Computed values

According to MPB, on r2SCAN with the gap of HSE06, Be2CaP2 (#164) has a smallest centre-to-centre separation of a waveguide pair at λ = 1550 nm of 1245 nm.